Pt2Al in Pnma / EAM (force field) (remark: doubtful: it relaxed to a cell whose proportions differ from the given one's by over 8%) / unit cell volume: 180.3 Å³ / number of formula units Z: 4
AlMg₃ in Fm-3m / PBEsol / unit cell volume (16 atoms): 328.2 Å³
CuMo₂TcTi₄ in P4/mmm / PBE / unit cell volume (8 atoms): 123.0 Å³ / volume per atom: 15.38 Å³
GaLiPdTi in F-43m / r²SCAN / unit cell volume (16 atoms): 226.1 Å³
rutile HfO2 in P42/mnm / MACE-MPA-0 (machine-learned potential) / unit cell volume (6 atoms): 76.42 Å³
Zr6CO in R32 / r²SCAN / unit cell volume (hexagonal axes): 892.3 Å³ / number of formula units Z: 6 / volume per atom: 18.59 Å³
OsO₄ (osmium tetraoxide) in C2/c / rev-vdW-DF2 / unit cell volume: 315.8 Å³ / number of atoms in the cell: 20
HfPtSe₆Sn in R3 / vdW-DF3-opt2 / unit cell volume (hexagonal axes): 662.1 Å³ / number of formula units Z: 3